Computed values

At the r²SCAN level, Sr2Cu4GeSi3 (space group P-4m2) shows an elastic stiffness constant C<sub>11</sub> of 154 GPa, an elastic stiffness constant C<sub>12</sub> of 40.0 GPa, an elastic stiffness constant C<sub>13</sub> of 62.9 GPa, an elastic stiffness constant C<sub>33</sub> of 141 GPa, an elastic stiffness constant C<sub>44</sub> of 56.2 GPa and an elastic stiffness constant C<sub>66</sub> of 42.2 GPa.
According to GGA-PBEsol, intermetallic Ta<sub>3</sub>Pt<sub>5</sub> (space group Cmmm) (remark: doubtful) has an optical constant n at 589 nm of 3.752, an Im(ñ) at 589 nm of 3.725, an optical constant n at 193 nm of 1.671 and an Im(ñ) at 193 nm of 2.364.
At the r²SCAN level, La<sub>3</sub>CeO<sub>4</sub>Se<sub>3</sub> (space group Amm2) shows a ⟨q<sub>Bader</sub>⟩(La) of 2.05 e, a ⟨q<sub>Bader</sub>⟩(Ce) of 2.01 e, a ⟨q<sub>Bader</sub>⟩(O) of -1.36 e and a ⟨q<sub>Bader</sub>⟩(Se) of -0.92 e.
According to r2SCANh, hexagonal chromium disilicide has a ΔH<sub>f</sub> of -0.14 eV per atom. When CrSi2 (P6222) is measured, the formation enthalpy is -80 kJ/mol (298 K).
At the r²SCAN level, Ti4NiRu3 (space group Pmmm) shows an elastic stiffness constant C<sub>44</sub> of 97.2 GPa, an elastic stiffness constant C<sub>55</sub> of 89.2 GPa and an elastic stiffness constant C<sub>66</sub> of 91.1 GPa.
At the r2SCAN+rVV10 level, a (001) slab of AlSbAs<sub>2</sub> (space group Pnma) shows an E<sub>surf</sub> of 0.31 J/m².
At the r2SCAN+rVV10 level, the cesium zinc telluride Cs<sub>2</sub>Zn<sub>3</sub>Te<sub>4</sub> (space group Ibam) shows an average volume per atom of 34.0 Å³ per atom.
According to r²SCAN, a (311) slab of Sc<sub>2</sub>Ir<sub>5</sub>SiB<sub>2</sub> (space group P4/mbm) (terminated by a half-occupied layer of Ir, with B beneath) has a perpendicular relaxation of the outermost iridium atoms away from the slab's central plane of -0.41 Å.
At the r2SCAN+rVV10 level, the (10-10) surface of wurtzite InP (space group P63mc) (ending in InP over InP) shows a perpendicular relaxation of the outermost indium atoms away from the slab's central plane of -0.52 Å and a perpendicular relaxation of the outermost phosphorus atoms away from the slab's central plane of 0.24 Å.
At the r2SCAN+rVV10 with HSE06 band edges level, a Tm substitutional on Ca in lithium calcium yttrium bromide LiCaYBr<sub>6</sub> (space group P-31c) (in the growth that favours it most) (remark: further charges may be stable) shows a defect formation energy at the valence band maximum (q = +1) of -3.44 eV, a defect formation energy at the valence band maximum (q = 0) of 0.94 eV and a defect formation energy at the valence band maximum (q = -1) of 6.21 eV.
According to HSE12, the (10-10) surface of PdNiF6 (space group R-3) (7.1 Å film) has a largest atomic spin magnetic moment of 1.772 μB.
According to r2SCAN+rVV10, C<sub>12</sub>H<sub>22</sub>CdN<sub>4</sub>O<sub>14</sub> (space group P-1) has a density of states effective mass for electrons of 12 mₑ, a conduction band effective density of states N<sub>c</sub> at 300 K of 1.1e+21 cm^-3, a spacing of the two lowest CBs of 0.11 eV, a hole effective mass of 28 mₑ, a m*<sub>DOS</sub>,h of 13 mₑ and an effective valence band density of states (300 K) of 1.2e+21 cm^-3.
According to r²SCAN, c-boron nitride (+3.6% uniaxial strain along [111]) has an energy relative to the unstrained structure of 21.54 meV/atom and a uniaxial stress (+ tensile, − compressive) of 31.67 GPa.
At the r²SCAN level, intermetallic LaCoAl<sub>6</sub> (space group P4/mmm) shows an absorptive part of the interband relative permittivity at 3 eV of 16 and an absorptive part of the interband relative permittivity at 5 eV of 8.4.
At the GGA-PBEsol level, IrRhPt10 (space group I4/mmm) (+1.5% biaxial strain in the (001) plane) (remark: without LO-TO splitting) shows a highest phonon wavenumber at q = 0 (without LO–TO splitting) of 208 cm^-1.
At the GGA-PBEsol level, PdCuZn2 (space group P4/mmm) shows an average volume per atom of 13.1 Å³ per atom.
At the r²SCAN level, intermetallic Ba<sub>4</sub>Pd<sub>4</sub>In (space group P4<sub>2</sub>/n) shows a ⟨q<sub>Bader</sub>⟩(Ba) of 1.14 e, a ⟨q<sub>Bader</sub>⟩(Pd) of -1.16 e and a ⟨q<sub>Bader</sub>⟩(In) of 0.07 e.
At the r²SCAN level, Sr6CuAg2 (space group C2/m) shows a CIELAB lightness of 87, an a* (CIELAB colour) of -2, a yellowness (b*) of 16 and a CIE 1976 a,b chroma of 16.
At the HSE level, the sodium yttrium fluoride Na<sub>3</sub>YF<sub>7</sub> (space group Cm) shows a calculated single-spin-channel band gap of 9.27 eV.
At the BEEF-vdW level, intermetallic La<sub>2</sub>Ir<sub>2</sub>Zn (space group Immm) shows a density of electronic states g(E) within roughly 0.2 eV on either side of the Fermi level of 0.680 states/eV per atom.
At the GGA-PBEsol level, MgCdGe<sub>2</sub>As<sub>4</sub> (space group I-4) shows an elastic tensor component C<sub>33</sub> of 73.92 GPa, an elastic tensor component C<sub>44</sub> of 36.82 GPa, a Poisson's ratio (Voigt–Reuss–Hill average) of 0.303, a polycrystalline longitudinal elastic wave velocity v<sub>l</sub> of 4.397 km s⁻¹, an isotropic aggregate V<sub>S</sub> of 2.339 km s⁻¹ and a Θ<sub>D</sub> (elastic) of 267.0 K.
At the r2SCAN + SOC level, free carriers (electrons) in calcium magnesium oxide Ca<sub>2</sub>MgO<sub>3</sub> (space group P-3m1) shows a S at carrier concentration 1e+18 cm⁻³ and T = 600 K of -649 uV/K, a S at carrier concentration 1e+19 cm⁻³ and T = 600 K of -451 uV/K, a S at carrier concentration 1e+20 cm⁻³ and T = 600 K of -258 uV/K and a S at carrier concentration 1e+21 cm⁻³ and T = 600 K of -97 uV/K.
At the r²SCAN level, TiFe2Co5 (space group I4/mmm) shows a N(E<sub>F</sub>) of 0.81 per eV per atom.
According to HSE, the tantalum niobium oxide Ta<sub>5</sub>Nb<sub>3</sub>O<sub>12</sub> (space group R-3) has an average volume per atom of 13.6 Å³ per atom.